Simulation summary

* C8H20N6O4S2 (space group P-1): r2SCAN+rVV10 E_above_hull 114 meV atom⁻¹, cohesive energy 4.26 eV per atom, D_calc 1.55 g/cc
* Be1 H2 O2 (space group P2₁2₁2₁), p-type carriers: r2SCAN+SOC maximum power factor divided by relaxation time at 300 K 14 ×10¹⁰ W/(m K² s), maximum power factor divided by relaxation time at 600 K 25 ×10¹⁰ W/(m K² s), maximum power factor divided by relaxation time at 900 K 28 ×10¹⁰ W/(m K² s)
* SnTa3Se6 (space group P63/mcm): r²SCAN electronic DOS at the Fermi energy 0.30 per eV per atom
* glassy Al₂O₃, O vacancy (VO), average over sites: HSE (remark: this method failed its lab check; a learned potential made the glass) (+1/+2) CTL above the VBM 4.46 eV, (+1/+2) CTL below the CBM 1.00 eV, (0/+1) CTL above the VBM 3.39 eV, donor ionization energy (0/+1) 2.07 eV, (−2/−1) CTL above the VBM 5.04 eV, (−2/−1) CTL below the CBM 0.42 eV